First-principles data

Within r2SCAN+D4, rhombohedral Mg3N2 (R-3c) is found to have a mean atomic volume of 11.9 A^3/atom.
Within MACE-MPA-0 (machine-learned potential), Sn4O (Pm-3m) is found to have a G_VRH of 11.57 GPa, an aggregate Young's modulus Y (VRH) of 32.82 GPa, an elastic modulus C11 of 97.57 GPa, an elastic modulus C12 of 52.25 GPa, an elastic modulus C44 of 7.11 GPa and a Poisson's ratio νH in the Hill approximation of 0.419.
Within r2SCAN+rVV10 shifted to the HSE06 gap, monoclinic In3AsTeSe2 (Cm) is found to have a calculated absorption onset relative to the band gap of 0.24 eV, a direct-transition absorption onset at α = 10 × 10⁴ cm⁻¹ of 2.48 eV, a direct-transition absorption coefficient α(589 nm) of 5.5 per μm and an ideal solar conversion efficiency of a 0.5 micron thick PV cell without phonon-assisted absorption of 27.0 %.
The Li_{Ca} defect in monoclinic Ca6Sb2AsP (P2_1/c) (4e site, x = 0.37, y = 0.05, z = 0.25, in the growth limit that most favours the defect) was studied in r2SCAN+rVV10 with HSE06 band edges (remark: further charges may be stable), where its formation energy at the VBM for charge state 0 equals 1.61 eV and its formation energy at the VBM for charge state -1 equals 1.91 eV.
Within DD-RSH-CAM, the Li_{Sr} defect in monoclinic SrAl2GeO6 (C2/c) (remark: further charges may be stable) is found to have a (0/1−) CTL above the VBM of 2.65 eV and a (0/1−) CTL below the CBM of 5.48 eV.
Within r2SCAN+rVV10, monoclinic Y4GeTe2Se (P2/m) is found to have a product of resistivity and electron mean free path along the least favourable axis of 36.1 ×10⁻¹⁶ Ω m².
Ni2Zn3Si (Fd-3m) was studied in r²SCAN, where its Ni 3d contribution to N(EF) in states per eV per Ni atom equals 0.34, its Zn 3d contribution to N(EF) in states per eV per Zn atom equals 0.008 and its Si 3p contribution to N(EF) in states per eV per Si atom equals 0.37.
Within r²SCAN, cubic Ag2CrO4 (Fd-3m) is found to have a bulk modulus divided by modulus of rigidity of 6.34, a compressional wave velocity of 4.35 km/s, a transverse wave speed cT of 1.57 km/s, a mean sound velocity vm of 1.79 km/s, a Debye temperature (ΘD) of 226 K and a lower limit of lattice thermal conductivity of 0.76 W/(m K).
Within r2SCAN shifted to the HSE06 gap + spin-orbit coupling, orthorhombic Bi2HfS5 (Cmcm) is found to have an a-axis refractive index at 589 nm of 4.14, a refractive index at 589 nm for light polarized along b of 3.61 and a nc(589 nm) of 4.25.
monoclinic Ge5Si3 (Cm) (+1% equibiaxial strain in (010)) was studied in PBEsol, where its lowest optical phonon frequency at Γ (imaginary shown as negative) equals 68.00 cm⁻¹.
Within r2SCAN+rVV10, the 119Sn Mössbauer resonance in orthorhombic Ba2ZnSnTe5 (Cmc2_1) is found to have a Sn isomer shift relative to CaSnO3 or SnO2 of 2.40 mm/s and a Sn Mössbauer ΔEQ of 0.10 mm/s.
hexagonal TaW4TiN6 (P-6m2) was studied in MACE-MPA-0 (machine-learned potential), where its elastic modulus C44 equals 110.8 GPa, its Poisson's ratio νH in the Hill approximation equals 0.329, its polycrystalline longitudinal sound velocity equals 6.396 km/s, its transverse elastic wave velocity in the polycrystal equals 3.227 km/s and its θD from elastic constants equals 499.4 K.
monoclinic NaCdIn2(PO4)3 (C2/c) was studied in r²SCAN, where its main component Vzz of the EFG tensor at In equals 5.46 ×10²¹ V/m², its In-site field-gradient asymmetry parameter equals 0.20, its magnitude of the In quadrupole coupling constant equals 102 MHz and its highest zero-field quadrupole resonance frequency of the In nuclei equals 16.9 MHz.
Within vdW-DF-C09, tetragonal CHN (I4mm) (at 4.5 GPa) is found to have a lowest optical phonon frequency at Γ (imaginary shown as negative) of 323.7 cm⁻¹.
Within r2SCAN+D3(BJ)-ATM, trigonal BaSnWO6 (P312) (remark: without LO-TO splitting) is found to have a maximum zone-center phonon frequency (no LO-TO splitting) of 784 cm⁻¹.
monoclinic KEuCr2O8 (C2/m) was studied in r²SCAN, where its energy separation between the spin-up and spin-down valence band maxima equals 0.38 eV and its CBM offset between the two spin channels equals 2.06 eV.
rhombohedral AuCrS2 (R-3m) (+2% (10-10) biaxial strain, out-of-plane dimension fixed) was studied in PBEsol+DMFT, where its largest long-lived d-shell local moment in the paramagnetic state equals 3.154 Bohr magnetons and its largest equal-time local magnetic moment of any d shell equals 3.357 Bohr magnetons.
Within r2SCAN+rVV10, MnS2 (R-3m) is found to have an ab-plane effective electron mass of 0.69 m_e and a c-axis electron effective mass of 36 m_e.
Y4Au2O (I4/mmm) was studied in r²SCAN, where its modulus of elasticity in shear equals 31 GPa and its E equals 83 GPa.
Within r²SCAN, monoclinic Pd8As2Se (C2/m) is found to have a main component Vzz of the EFG tensor at As of 2.90 ×10²¹ V/m², an As-site field-gradient asymmetry parameter of 0.89, a magnitude of the As quadrupole coupling constant of 21.8 MHz, a highest zero-field quadrupole resonance frequency of the As nuclei of 12.3 MHz, a main component Vzz of the EFG tensor at Se of 2.13 ×10²¹ V/m² and a Se-site field-gradient asymmetry parameter of 0.32.
The Mg_{Al} defect in orthorhombic Ca2Al2Hf2O9 (Pbcn) (under the most favorable growth conditions for the defect) was studied in r2SCAN with HSE06 band edges, where its formation energy at the VBM for charge state 0 equals 2.30 eV and its formation energy at the VBM for charge state -1 equals 3.84 eV.
Within r2SCAN+rVV10, trigonal La4Pt2I3 (P-3m1) is found to have a mean free path above which phonons carry half of the heat at 300 K (Boltzmann transport, r²SCAN) of 9.5 nm and a Γ_4ph/Γ_total of heat-carrying phonons at 300 K (r2SCAN, BTE) of 9.6 %.
Within r2SCAN+U, orthorhombic Sr4FeRuO8 (Cmmm) is found to have an rms displacement u_rms of Sr along [100] at T = 298 K of 0.087 Å, an RMS atomic displacement (Sr, b axis, 298 K) of 0.067 Å, a u_rms of Sr along c at 298 K of 0.088 Å, an rms displacement u_rms of Fe along [100] at T = 298 K of 0.059 Å, an RMS atomic displacement (Fe, b axis, 298 K) of 0.072 Å and a u_rms of Fe along c at 298 K of 0.059 Å.
Within the study of a defect (r2SCAN, against HSE06's band edges), interstitial H in Ge7S3 (P-3) is found to have an E_form (mid-gap Fermi level, growth conditions favoring the defect) of 1.28 eV.
Within r2SCAN+rVV10, trigonal CsTl2Sb2Cl9 (P-3m1) is found to have an energy above the convex hull of 24 meV/atom, a cohesive energy (E_coh) of 2.96 eV/atom, a crystallographic density Dx of 4.31 g cm⁻³ and a ΔHf (incl. SOC) of -1.293 eV/atom.
Within r2SCAN+rVV10, the (10-11) facet of rhombohedral NaLa6OsI12 (R-3) (terminated by half a plane of Na over I) is found to have an outward shift δz of outer Na atoms with respect to mid-slab of -0.28 Å.
Within r2SCAN with HSE06 band edges, Mg on Si's site in Na2MgSi5O12 (P2/c) (site 2f at 0.5 0.85 0.25) (remark: further charges may be stable) is found to have a no. of unpaired electrons for defect charge -1 of 1 and a no. of unpaired electrons for defect charge -2 of 0.00.
Within r2SCAN+rVV10, monoclinic C6H2PO2F5 (P2_1) is found to have a NN H–O separation of 1.03 Å, a NN C–F separation of 1.33 Å, a shortest C–C bond length of 1.38 Å and a NN H–P separation of 1.40 Å.
Within HSE06, the (111) facet of monoclinic MnPO4·H2O (C2/c) (terminated by O over O, from the bulk band edges) is found to have an E_vac − E_CBM of 5.32 eV.
Within r2SCAN + spin-orbit coupling, electrons in Sr2TiO4 (P21/c) is found to have a S at carrier concentration 1e+18 cm⁻³ and T = 600 K of -722 uV/K, a S at carrier concentration 1e+19 cm⁻³ and T = 600 K of -524 uV/K, a S at carrier concentration 1e+20 cm⁻³ and T = 600 K of -332 uV/K and a S at carrier concentration 1e+21 cm⁻³ and T = 600 K of -164 uV/K.
Within r²SCAN, rhombohedral K2Sn(NH2)6 (R-3) is found to have a K-projected ⟨ωph⟩ of 121 cm⁻¹, a Sn-projected ⟨ωph⟩ of 162 cm⁻¹, a N-projected ⟨ωph⟩ of 467 cm⁻¹ and a H-projected ⟨ωph⟩ of 1614 cm⁻¹.
rhombohedral Ta4C2N (R-3m) was studied in r²SCAN, where its reflectivity at 450 nm equals 50 %, its reflectivity at 550 nm equals 54 %, its reflectivity at 633 nm equals 52 % and its reflectivity at 650 nm equals 52 %.